Calculated properties

Q: What does r2SCAN give for Nb3P4 (Immm)?
A: The unit cell volume is 217.0 Å³, the number of formula units Z is 2 and the volume per atom is 15.50 Å³.

Task: estimate the PBEsol result for orthorhombic sodium iodate (Pmn2_1).
Answer: volume of the conventional unit cell (Z = 2) 170.9 Å³

Q: What does PBEsol give for triclinic Cd1 Cu2 Ge1 S1 Se3 (P1)?
A: The unit cell volume is 174.6 Å³ and the number of atoms in the cell is 8.

Q: What does r2SCAN+rVV10 give for triclinic Bi1 In15 Mn1 Sb32 Sn8 Zn7 (P1)?
A: The unit-cell volume is 2128 Å³ and the number of atoms in the cell is 64.

Task: estimate the r2SCAN+U result for triclinic F5 O7 V4 (P1).
Answer: cell volume 196.8 Å³ and number of atoms in the cell 16

Q: What does SevenNet-0 (machine-learned potential) give for TiCrAlC (P3m1)?
A: The cell volume (Z = 4) is 199.4 Å³.

Task: estimate the MS-B86bl result for tetragonal Ag1 Ti2 (I4/mmm).
Answer: unit cell volume 103.0 Å³, number of atoms in the cell 6 and volume per atom 17.16 Å³

Task: estimate the PBEsol result for monoclinic Co2 Nb1 Si4 Ta3 (C2) (remark: doubtful: it relaxed to a cell whose proportions differ from the given one's by over 8%).
Answer: unit cell volume 275.2 Å³ and number of formula units Z 2

Task: estimate the r2SCAN+rVV10 result for hexagonal Ce1 Ni4 Zn1 (P-6m2).
Answer: volume of the conventional unit cell 82.80 Å³ and number of formula units Z 1

Task: estimate the PBE result for tetragonal carbon (P4_32_12).
Answer: unit cell volume 67.45 Å³ and number of atoms in the cell 12

Q: What does PBE give for RhCu (Cmmm)?
A: The cell volume (Z = 2) is 53.72 Å³.

Task: estimate the r2SCAN+D3(BJ)-ATM+SOC result for zinc-blende GaSb (F-43m).
Answer: volume of the unit cell (8 atoms) 227.6 Å³

Q: What does r2SCAN give for Heusler YPd2Pb (Fm-3m)?
A: The volume of the conventional unit cell (16 atoms) is 320.3 Å³.

Q: What does PBEsol give for Ti4Nb2C3N3 (Pm)?
A: The cell volume V (12 atoms) is 120.2 Å³ and the volume per atom is 10.02 Å³.

Q: What does r2SCAN+rVV10 give for Sr2Fe3O5 (Cmmm)?
A: The unit cell volume is 270.4 Å³ and the number of formula units Z is 2.

Q: What does r2SCAN give for ThFe5 (P6/mmm)?
A: The unit cell volume is 91.56 Å³, the number of atoms in the cell is 6 and the volume per atom is 15.26 Å³.

Q: What does PBEsol give for monoclinic Ca2 O5 W1 (C2)?
A: The unit-cell volume (Z = 2) is 236.9 Å³ and the volume per atom is 14.81 Å³.

Task: estimate the SevenNet-l3i5 (machine-learned potential) result for Ca3TiCAs2 (P-6m2) (remark: not the ground state).
Answer: unit cell volume 159.7 Å³, number of formula units Z 1 and volume per atom 22.82 Å³

Task: estimate the HSE06 result for orthorhombic Br1 Cl1 Li1 Na1 (Pmm2).
Answer: unit cell volume (4 atoms) 109.4 Å³

Q: What does MACE-MPA-0 (machine-learned potential) give for monoclinic Ni2 Pd1 Si8 Ti5 (Pm)?
A: The unit cell volume is 226.6 Å³ and the number of formula units Z is 1.

Task: estimate the r2SCAN+D3(BJ) result for triclinic C3H6N8 (P-1).
Answer: cell volume 283.4 Å³, number of formula units Z 2 and volume per atom 8.335 Å³

Q: What does PBEsol give for monoclinic As1 Ga2 Sb1 (Cm)?
A: The unit cell volume is 204.7 Å³ and the number of formula units Z is 2.

Q: What does PBEsol give for tetragonal Ca1 La2 N1 Sn1 (P4/mmm)?
A: The volume of the unit cell is 123.8 Å³, the number of atoms in the cell is 5 and the volume per atom is 24.75 Å³.

Task: estimate the HSE06+D3 result for tetragonal Al1 In1 Te2 (I4/mcm).
Answer: unit cell volume 450.1 Å³ and number of formula units Z 4

Q: What does PBEsol give for tetragonal Cs1 K1 Na2 Te2 (P4mm)?
A: The volume of the unit cell is 221.8 Å³ and the number of formula units Z is 1.

Task: estimate the r2SCAN result for monoclinic Ga1 Ge3 La2 (C2).
Answer: unit-cell volume (12 atoms) 285.4 Å³

Q: What does HSE06 give for BaIn2O2 (I41/amd)?
A: The unit cell volume (20 atoms) is 475.4 Å³ and the volume per atom is 23.77 Å³.

Q: What does AM05 give for orthorhombic As3 Ga1 In3 Sb1 (Amm2)?
A: The volume of the unit cell is 456.2 Å³, the number of atoms in the cell is 16 and the volume per atom is 28.51 Å³.

Task: estimate the HSE06 result for orthorhombic Hf1 Ni2 Ru4 Zn1 (Amm2).
Answer: cell volume (16 atoms) 217.6 Å³

Task: estimate the LDA result for tetragonal Cu1 Nb2 (I4/mcm).
Answer: volume of the conventional unit cell (12 atoms) 183.0 Å³

Q: What does HSE06 give for monoclinic F8 Y2 Zn1 (C2/m)?
A: The conventional cell volume is 294.2 Å³, the number of formula units Z is 2 and the volume per atom is 13.37 Å³.

Task: estimate the PBEsol result for cubic In1 Ni4 Sc1 (F-43m).
Answer: unit-cell volume 315.1 Å³ and number of atoms in the cell 24